Simulation summary

| Crystal | Space group | Theory | DOS at the Fermi level [per eV per atom] |
|---|---|---|---|
| cubic ScCoNiIn | #216 | r2SCAN | 0.36 |
| orthorhombic Ti₃NbIn | #63 | r2SCAN | 0.90 |
| Ca2N2F | C2/c | r2SCAN | 0.23 |
| orthorhombic Ca₃Ni₂Ga₂ | #57 | r2SCAN | 0.53 |
| La2Ir3CuAs4 | P-4m2 | r2SCAN | 0.45 |
| La5Pt2Au2 | Cmce | r2SCAN | 0.95 |
| Sr4Pd4Al | P42/n | r2SCAN | 0.51 |
| monoclinic Ta₂PdPt₆ | #12 | r2SCAN | 0.47 |
| Pd6Ag2BAs | R-3 | r2SCAN | 0.27 |
| hexagonal YCuGa | #187 | r2SCAN | 0.50 |
| orthorhombic ScHf₃Rh₄ | #47 | r2SCAN | 0.70 |
| VMnRh6 | P4/mmm | r2SCAN | 0.89 |
| SrIrAl2 | Cmcm | r2SCAN | 0.41 |
| tetragonal La₄GeBi₂ | #122 | r²SCAN+rVV10 | 0.65 |
| tetragonal Ba₂IrN₂ | #139 | r2SCAN | 0.59 |
| tetragonal MnFeRh₁₄ | #123 | r2SCAN | 1.13 |
| orthorhombic LaCo₅P₃ | #63 | r2SCAN | 0.43 |
| tetragonal Sr₂TiPt₄Sn₃ | #115 | r2SCAN | 0.46 |
| monoclinic Sc₆As₂P₃Te | #12 | r2SCAN | 0.19 |
| orthorhombic W₂C | #58 | r2SCAN | 0.47 |
| NiPdZn6 | P4/mmm | r2SCAN | 0.31 |
| monoclinic AgNp₂I₈ | #12 | r²SCAN+rVV10 | 0.33 |
| orthorhombic Sc₂CoCuIn₄ | #38 | r2SCAN | 0.45 |
| Ba2Pd3As2 | P21/c | r²SCAN+rVV10 | 0.15 |